DFT results

Formula  Space group  System  Method  Remark  Result
K₂PaU₃O₁₂  R3̄m  -  DFT-r2SCAN  -  energy above hull 83 meV/atom; cohesive energy 6.49 eV/atom; states at Fermi level 0.61 per eV per atom; unenhanced Sommerfeld coefficient 25.9 mJ/(mol K²); density 5.67 g/cm³; formation energy with spin-orbit coupling -3.281 eV/atom
Pb₃GeO₈  Immm  -  hybrid HSE06, quasi-harmonic to first order, at constant pressure, with the electrons' part, if any  -  heat capacity at constant pressure at 300 K by HSE06 236 J/(mol K)
YHfCu₆  Pmm2  -  DFT-r2SCAN  -  energy above hull 64 meV/atom; cohesive energy 4.36 eV/atom; states at Fermi level 0.52 per eV per atom; unenhanced Sommerfeld coefficient 9.76 mJ/(mol K²); density 8.98 g/cm³; formation energy with spin-orbit coupling -0.133 eV/atom
glassy Fe₀.₈₅P₀.₁₅  -  -  DFT-r2SCAN  a learned potential made the glass  vibrational entropy at 300 K 3.40 k_B per atom; zero-point energy 39.3 meV/atom
Ti₂V₂C₃  C2/m  -  DFT-r2SCAN  -  energy above hull 89 meV/atom; cohesive energy 6.66 eV/atom; states at Fermi level 0.36 per eV per atom; unenhanced Sommerfeld coefficient 5.95 mJ/(mol K²); density 5.14 g/cm³
BaLa₂RuO₇  P2₁/c  -  DFT-r2SCAN  -  vibrational entropy (50 K) 25 J/(mol K); vibrational entropy (100 K) 80 J/(mol K); vibrational entropy (200 K) 184 J/(mol K); vibrational entropy (298 K) 267 J/(mol K); vibrational entropy (600 K) 440 J/(mol K); vibrational entropy (1000 K) 575 J/(mol K)
Pt₅CuZn₄  P4/mmm  -  DFT-r2SCAN  -  energy above hull 8 meV/atom; cohesive energy 4.36 eV/atom; states at Fermi level 0.26 per eV per atom; unenhanced Sommerfeld coefficient 6.0 mJ/(mol K²); density 15.43 g/cm³; formation energy with spin-orbit coupling -0.513 eV/atom
CsPu₂F₆  C2/m  -  DFT-r2SCAN  -  energy above hull 142 meV/atom; cohesive energy 5.00 eV/atom; states at Fermi level 0.18 per eV per atom; unenhanced Sommerfeld coefficient 3.69 mJ/(mol K²); density 5.70 g/cm³; formation energy with spin-orbit coupling -3.566 eV/atom
Hf₅Ge₂Sb₂  Cmce  -  DFT-r2SCAN  -  energy above hull 11 meV/atom; cohesive energy 5.65 eV/atom; states at Fermi level 0.37 per eV per atom; unenhanced Sommerfeld coefficient 7.92 mJ/(mol K²); density 11.46 g/cm³; formation energy with spin-orbit coupling -0.692 eV/atom
La2Pd3Cu  Pmm2  -  DFT-r2SCAN  -  energy above hull 50 meV/atom; cohesive energy 4.70 eV/atom; states at Fermi level 0.43 per eV per atom; unenhanced Sommerfeld coefficient 6.06 mJ/(mol K²); density 8.28 g/cm³
Ti₂Pt₂Zn  P4/mbm  -  DFT-r2SCAN  -  energy above hull 91 meV/atom; cohesive energy 5.22 eV/atom; states at Fermi level 0.41 per eV per atom; unenhanced Sommerfeld coefficient 4.90 mJ/(mol K²); density 11.31 g/cm³; formation energy with spin-orbit coupling -0.776 eV/atom
Al₀.₆₁Zr₀.₂₅Ti₀.₁₄O₁.₇ glass  -  -  r²SCAN+rVV10  a learned potential made the glass  vibrational entropy at 300 K 1.82 k_B per atom; zero-point energy 82.5 meV/atom
Ru2V2CN3  Cmmm  on the lattice of Ti2V2CN3  PBEsol+DMFT  -  electronic heat capacity coefficient γ 10.840 mJ/(mol K²)
CaLa₃  R3̄m  -  DFT-r2SCAN  -  energy above hull 26 meV/atom; cohesive energy 3.44 eV/atom; states at Fermi level 1.53 per eV per atom; unenhanced Sommerfeld coefficient 14.40 mJ/(mol K²); density 4.83 g/cm³
GeSiO4  Cmmm  -  DFT-PBEsol  -  lowest optical phonon at the zone centre (negative if imaginary) 181.5 cm⁻¹; mean linear thermal expansion coefficient at 300 K 4.715 10⁻⁶/K; mean Grüneisen parameter at 300 K 1.194; heat capacity at constant pressure at 300 K 95.22 J/(mol K); entropy at 298.15 K 67.92 J/(mol K)
trilithium hexafluoroferrate (Li₃FeF₆)  Pna2₁  -  r²SCAN+U  -  isochoric heat capacity (50 K) 25 J/(mol K); isochoric heat capacity (100 K) 83 J/(mol K); isochoric heat capacity (200 K) 167 J/(mol K); isochoric heat capacity (298 K) 204 J/(mol K); isochoric heat capacity (600 K) 236 J/(mol K); isochoric heat capacity (1000 K) 245 J/(mol K)